Simulation summary

[DFT-r2SCAN] Ra3RhC3N3 (space group P6_3/m): field gradient Vzz (N) = -3.94 ×10²¹ V/m², field gradient's asymmetry (N) = 0.75, quadrupole coupling size (N) = 1.95 MHz, highest NQR line (N) = 1.82 MHz
[r2SCAN+U] NiZr4(PO4)6 (space group Pc): hole mass (along b) = 22 m_e, hole mass (at 12° from a) = 24 m_e, hole mass (at 12° from the normal to the ab plane) = 35 m_e
[r2SCAN+rVV10] YTlCs2I6 (space group P2_1/c): formation energy = -1.53 eV per atom
[RPA+ on r2SCAN's orbitals] HfO2, Cu hopping between interstitial positions, monoclinic, charge state +1 (remark: this method missed its lab check): migration barrier (within the (1 0 0) plane) = 2.05 eV
[DFT-r2SCAN] TaFeRuZn (space group F-43m): elastic constant (C11) = 263 GPa, elastic constant (C12) = 159 GPa, elastic constant (C44) = 107 GPa
[r2SCAN+rVV10] melt-quenched amorphous zirconium barium oxide (Zr0.83Ba0.17O1.83) (remark: a learned potential made the glass): harmonic heat capacity (100 K) = 0.182 J/(g K), harmonic heat capacity (150 K) = 0.273 J/(g K), harmonic heat capacity (200 K) = 0.342 J/(g K), harmonic heat capacity (250 K) = 0.392 J/(g K), harmonic heat capacity (300 K) = 0.428 J/(g K), harmonic heat capacity (400 K) = 0.472 J/(g K)
[r2SCAN with HSE06 band edges] La2O2(SO4) (space group C2/c), interstitial O: zero phonon line (electron capture at charge -1) = 3.46 eV, relaxation energy (electron capture at charge -1) = 1.68 eV, mean phonon energy (electron capture at charge -1) = 64 meV, lower bound on the Huang Rhys factor (electron capture at charge -1) = 26.3, classical barrier to nonradiative capture (electron capture at charge -1) = 0.47 eV, emission peak if radiative (electron capture at charge -1) = 1.77 eV
[DFT-r2SCAN] Sc5Co4Pd6Al4Sb (space group I-4): shear modulus = 56 GPa, Young's modulus = 146 GPa